First-principles data

r²SCAN gives Sc3Mn2Ga6 (Pnma) an elastic modulus c11 of 150 GPa, an elastic modulus c12 of 67.2 GPa, an elastic modulus c13 of 54.4 GPa, an elastic modulus c22 of 165 GPa, an elastic modulus c23 of 41.6 GPa and an elastic modulus c33 of 142 GPa.
r²SCAN predicts that monoclinic V6Mo3Cr (P21/m, monoclinic) has an elastic modulus c44 of 88.2 GPa, an elastic modulus c55 of 85.7 GPa, an elastic modulus c66 of 66.3 GPa, an elastic modulus c15 of 38.1 GPa, an elastic modulus c25 of -20.8 GPa and an elastic modulus c35 of 2.0 GPa.
r²SCAN predicts that tetragonal La5MgAg4 (P4/mmm, tetragonal) has an elastic modulus c11 of 65.5 GPa, an elastic modulus c12 of 44.1 GPa, an elastic modulus c13 of 42.3 GPa, an elastic modulus c33 of 55.0 GPa, an elastic modulus c44 of 23.6 GPa and an elastic modulus c66 of 26.3 GPa.
r²SCAN+rVV10 predicts that laurionite-type Ba(OH)I has an elastic modulus c44 of 11.9 GPa, an elastic modulus c55 of 11.8 GPa and an elastic modulus c66 of 11.0 GPa.
r²SCAN predicts that tetragonal MgIrNbO6 (P42nm, tetragonal) has an elastic modulus c11 of 250 GPa, an elastic modulus c12 of 173 GPa, an elastic modulus c13 of 141 GPa, an elastic modulus c33 of 341 GPa, an elastic modulus c44 of 97.6 GPa and an elastic modulus c66 of 185 GPa.
r²SCAN gives orthorhombic Ca2GaRhO5 (Cmc21, orthorhombic) an elastic modulus c11 of 279 GPa, an elastic modulus c12 of 81.3 GPa, an elastic modulus c13 of 52.6 GPa, an elastic modulus c22 of 332 GPa, an elastic modulus c23 of 97.1 GPa and an elastic modulus c33 of 115 GPa.
r²SCAN+rVV10 gives hexagonal Ba2PdAgSb2 (P-6m2, hexagonal) an elastic modulus c11 of 103 GPa, an elastic modulus c12 of 55.9 GPa, an elastic modulus c13 of 26.1 GPa, an elastic modulus c33 of 69.4 GPa and an elastic modulus c44 of 26.1 GPa.
r²SCAN gives BaCl2·H2O (Pnma) an elastic modulus c11 of 47.9 GPa, an elastic modulus c12 of 24.2 GPa, an elastic modulus c13 of 21.7 GPa, an elastic modulus c22 of 51.1 GPa, an elastic modulus c23 of 20.7 GPa and an elastic modulus c33 of 43.6 GPa.
r²SCAN+rVV10 predicts that triclinic C18H16BrN (P-1, triclinic) has an elastic modulus c11 of 18.0 GPa, an elastic modulus c12 of 8.3 GPa, an elastic modulus c13 of 11.7 GPa, an elastic modulus c22 of 15.8 GPa, an elastic modulus c23 of 6.9 GPa and an elastic modulus c33 of 16.8 GPa.
r²SCAN+rVV10 gives tetragonal InAlSb2 (I-42d, tetragonal) an elastic modulus c11 of 76.3 GPa, an elastic modulus c12 of 39.4 GPa, an elastic modulus c13 of 39.6 GPa, an elastic modulus c33 of 76.3 GPa, an elastic modulus c44 of 35.3 GPa and an elastic modulus c66 of 35.3 GPa.
r²SCAN gives monoclinic Y2Ni3Si2 (C2/m, monoclinic) an elastic modulus c46 of 0.6 GPa.
r²SCAN gives tetragonal LaMnCoGe2 (I-4m2, tetragonal) an elastic modulus c11 of 171 GPa, an elastic modulus c12 of 40.7 GPa, an elastic modulus c13 of 61.0 GPa, an elastic modulus c33 of 152 GPa, an elastic modulus c44 of 82.4 GPa and an elastic modulus c66 of 68.4 GPa.
r²SCAN gives tetragonal Na5Ho4Si4O16F (I-4, tetragonal) an elastic modulus c11 of 192 GPa, an elastic modulus c12 of 88.2 GPa, an elastic modulus c13 of 76.5 GPa, an elastic modulus c33 of 228 GPa, an elastic modulus c44 of 57.0 GPa and an elastic modulus c66 of 51.9 GPa.
r²SCAN+rVV10 gives monoclinic FeTiTe3 (P21/m, monoclinic) an elastic modulus c44 of 21.1 GPa, an elastic modulus c55 of 14.4 GPa, an elastic modulus c66 of 10.5 GPa, an elastic modulus c15 of -1.2 GPa, an elastic modulus c25 of 0.5 GPa and an elastic modulus c35 of -10.2 GPa.
r²SCAN+U predicts that monoclinic VPO4·2H2O (P21/c, monoclinic) has an elastic modulus c11 of 129 GPa, an elastic modulus c12 of 54.5 GPa, an elastic modulus c13 of 31.3 GPa, an elastic modulus c22 of 126 GPa, an elastic modulus c23 of 38.2 GPa and an elastic modulus c33 of 145 GPa.
r²SCAN+rVV10 gives monoclinic C5H5ClCuN2O3 (C2/c, monoclinic) an elastic modulus c11 of 20.1 GPa, an elastic modulus c12 of 13.9 GPa, an elastic modulus c13 of 18.1 GPa, an elastic modulus c22 of 24.4 GPa, an elastic modulus c23 of 12.3 GPa and an elastic modulus c33 of 148 GPa.
r²SCAN+rVV10 gives antiperovskite Rb3AuO an elastic modulus c11 of 46.1 GPa, an elastic modulus c12 of 7.2 GPa and an elastic modulus c44 of 7.4 GPa.
r²SCAN gives La4Ni2Zn3 (P2/m) an elastic modulus c46 of -3.9 GPa.
r²SCAN predicts that ZnSeO4 (Pnma) has an elastic modulus c44 of 28.9 GPa, an elastic modulus c55 of 34.1 GPa and an elastic modulus c66 of 35.5 GPa.
r²SCAN+rVV10 predicts that monoclinic PdIrSe4 (P2/m, monoclinic) has an elastic modulus c44 of 40.7 GPa, an elastic modulus c55 of 22.1 GPa, an elastic modulus c66 of 31.7 GPa, an elastic modulus c15 of 3.5 GPa, an elastic modulus c25 of -3.1 GPa and an elastic modulus c35 of 27.8 GPa.
r²SCAN predicts that tetragonal LaRh2SnP (P4/nmm, tetragonal) has an elastic modulus c11 of 192 GPa, an elastic modulus c12 of 97.4 GPa, an elastic modulus c13 of 130 GPa, an elastic modulus c33 of 185 GPa, an elastic modulus c44 of 67.7 GPa and an elastic modulus c66 of 66.5 GPa.
r²SCAN+U predicts that FeCrO4F (C2/c) has an elastic modulus c46 of 1.2 GPa.
r²SCAN gives orthorhombic TaMoB2 (Amm2, orthorhombic) an elastic modulus c11 of 583 GPa, an elastic modulus c12 of 189 GPa, an elastic modulus c13 of 178 GPa, an elastic modulus c22 of 525 GPa, an elastic modulus c23 of 200 GPa and an elastic modulus c33 of 568 GPa.
r²SCAN gives triclinic Na4SiO4 (P-1, triclinic) an elastic modulus c11 of 120 GPa, an elastic modulus c12 of 36.0 GPa, an elastic modulus c13 of 40.5 GPa, an elastic modulus c22 of 119 GPa, an elastic modulus c23 of 45.5 GPa and an elastic modulus c33 of 106 GPa.
r²SCAN gives tetragonal MgFeRh14 (P4/mmm, tetragonal) an elastic modulus c11 of 450 GPa, an elastic modulus c12 of 115 GPa, an elastic modulus c13 of 183 GPa, an elastic modulus c33 of 368 GPa, an elastic modulus c44 of 166 GPa and an elastic modulus c66 of 98.2 GPa.
r²SCAN gives tetragonal Rb3PdH5 (P4/mbm, tetragonal) an elastic modulus c11 of 24.9 GPa, an elastic modulus c12 of 10.4 GPa, an elastic modulus c13 of 10.6 GPa, an elastic modulus c33 of 34.1 GPa, an elastic modulus c44 of 6.2 GPa and an elastic modulus c66 of 12.7 GPa.
r²SCAN gives SrRh2GeAs (I4mm) an elastic modulus c11 of 171 GPa, an elastic modulus c12 of 60.1 GPa, an elastic modulus c13 of 60.8 GPa, an elastic modulus c33 of 68.6 GPa, an elastic modulus c44 of 54.8 GPa and an elastic modulus c66 of 69.4 GPa.
r²SCAN predicts that orthorhombic Zr4SiC2 (Cmcm, orthorhombic) has an elastic modulus c11 of 275 GPa, an elastic modulus c12 of 127 GPa, an elastic modulus c13 of 108 GPa, an elastic modulus c22 of 269 GPa, an elastic modulus c23 of 112 GPa and an elastic modulus c33 of 277 GPa.
r²SCAN gives monoclinic La4C2N5 (C2/m, monoclinic) an elastic modulus c11 of 253 GPa, an elastic modulus c12 of 95.7 GPa, an elastic modulus c13 of 81.6 GPa, an elastic modulus c22 of 226 GPa, an elastic modulus c23 of 93.6 GPa and an elastic modulus c33 of 265 GPa.
r²SCAN predicts that hexagonal NiCuSi (P63/mmc, hexagonal) has an elastic modulus c11 of 306 GPa, an elastic modulus c12 of 194 GPa, an elastic modulus c13 of 106 GPa, an elastic modulus c33 of 324 GPa and an elastic modulus c44 of 43.7 GPa.
r²SCAN predicts that tetragonal Zr2Cu2Au (P4/mbm, tetragonal) has an elastic modulus c11 of 237 GPa, an elastic modulus c12 of 85.9 GPa, an elastic modulus c13 of 120 GPa, an elastic modulus c33 of 185 GPa, an elastic modulus c44 of 69.1 GPa and an elastic modulus c66 of 66.0 GPa.
r²SCAN predicts that cubic AgMg3Se4 (Pm-3m, cubic) has an elastic modulus c11 of 131 GPa, an elastic modulus c12 of 39.2 GPa and an elastic modulus c44 of 36.9 GPa.